Simulation summary

According to r²SCAN, Zr₃PtC (space group Cmcm) has a states at the Fermi level of 0.52 per eV per atom.

At the r²SCAN level, ZrFe2BC (space group Cmcm) shows a states at the Fermi level of 0.36 per eV per atom.

At the r²SCAN level, MgNi₄Ag (space group F4̄3m) shows a states at the Fermi level of 0.62 per eV per atom.

At the r²SCAN level, AgIn₅ (space group P4/mmm) shows a states at the Fermi level of 0.46 per eV per atom.

According to r²SCAN, Li₂UHf₂Se₆ (space group C2/m) has a states at the Fermi level of 0.30 per eV per atom.

According to r²SCAN, MoCoNi₂ (space group Cmcm) has a states at the Fermi level of 0.74 per eV per atom.

According to r²SCAN, ErMn₂ (space group Cmcm) has a states at the Fermi level of 0.75 per eV per atom.

According to r²SCAN, ScNi₂RuC (space group P4/mmm) has a states at the Fermi level of 0.45 per eV per atom.

At the r²SCAN level, Ca₂Rh₂Zn (space group C2/c) shows a states at the Fermi level of 0.49 per eV per atom.

According to r²SCAN, MnGeO (space group Imm2) has a states at the Fermi level of 0.23 per eV per atom.

According to r²SCAN, LaPd₄CuZn₂ (space group R3̄m) has a states at the Fermi level of 0.43 per eV per atom.

At the r²SCAN level, CaYIr (space group C2/m) shows a states at the Fermi level of 0.61 per eV per atom.

At the r²SCAN level, Pt3Si (space group Pnma) shows a states at the Fermi level of 0.23 per eV per atom.

At the r²SCAN level, Ti₃Pd₅ (space group Ibam) shows a states at the Fermi level of 0.67 per eV per atom.

At the r²SCAN level, Sc₄Fe₇Ge₆ (space group Im3̄m) shows a states at the Fermi level of 0.60 per eV per atom.

At the r²SCAN level, ZrMn₂Ni₉ (space group P4/mmm) shows a states at the Fermi level of 0.53 per eV per atom.

According to r²SCAN, MgNbNi₂ (space group Fm3̄m) has a states at the Fermi level of 0.94 per eV per atom.

According to r²SCAN, BaMgAgGe₂ (space group I4̄m2) has a states at the Fermi level of 0.26 per eV per atom.

At the r²SCAN level, MgAg₄ (space group Immm) shows a states at the Fermi level of 0.27 per eV per atom.

According to r²SCAN, ScTi₃Rh₁₂ (space group P4/mmm) has a states at the Fermi level of 0.95 per eV per atom.

At the r²SCAN level, ZrNiAl₂ (space group R3̄m) shows a states at the Fermi level of 0.46 per eV per atom.

According to r²SCAN, Sr₂Ni₂Ir (space group Immm) has a states at the Fermi level of 0.57 per eV per atom.

At the r2SCAN+rVV10 level, AuH₃SBr₃ (space group Pc) shows a states at the Fermi level of 0.064 per eV per atom.

According to r²SCAN, Ho₂Ni₂Sn (space group P4/mbm) has a states at the Fermi level of 0.54 per eV per atom.

At the r²SCAN level, YbNi5 (space group P6/mmm) shows a states at the Fermi level of 1.52 per eV per atom.

At the r²SCAN level, Ni₂RhSe₄ (space group P1̄) shows a states at the Fermi level of 0.47 per eV per atom.

According to r²SCAN, ordered Ba₀.₅Sr₀.₅Ir (space group Amm2) has a states at the Fermi level of 0.42 per eV per atom.

According to r²SCAN, Li₂Mn₂As₂H (space group I4/mmm) has a states at the Fermi level of 0.26 per eV per atom.

At the r²SCAN level, Ca₄ScIn₅ (space group P4/mmm) shows a states at the Fermi level of 0.44 per eV per atom.

According to r²SCAN, Ti₂IrGa₃ (space group P6₃/mmc) has a states at the Fermi level of 0.45 per eV per atom.

According to r²SCAN, Zr4CuAl (space group P4/mcc) has a states at the Fermi level of 1.26 per eV per atom.

According to r2SCAN+U, SrCaFeSnO₆ (space group F4̄3m) has a states at the Fermi level of 0.14 per eV per atom.